PbSn₄Se₅ (C2/m)
functional: r²SCAN
unit cell volume (20 atoms): 553.7 Å³

TiMoSi2 (Pmc21)
functional: PBE
unit cell volume: 116.3 Å³
number of atoms in the cell: 8

MoAlB MAB phase
functional: r²SCAN+rVV10
unit cell volume: 138.0 Å³
number of formula units Z: 4

CsIrO4 (C2/c)
functional: r²SCAN
unit cell volume (24 atoms): 506.4 Å³
volume per atom: 21.10 Å³

CdSiO₃ (Pmma)
functional: r²SCAN+rVV10
unit cell volume (10 atoms): 123.4 Å³

Y₃C₂ (R3̄m)
functional: r²SCAN
unit cell volume (hexagonal axes): 322.2 Å³
number of atoms in the cell: 15

Th₂PtGe₂ (P6₃/mmc)
functional: r²SCAN
unit cell volume: 246.1 Å³
number of atoms in the cell: 10

GeO₂ (Cc)
functional: PBEsol
unit cell volume (Z = 8): 390.2 Å³
volume per atom: 16.26 Å³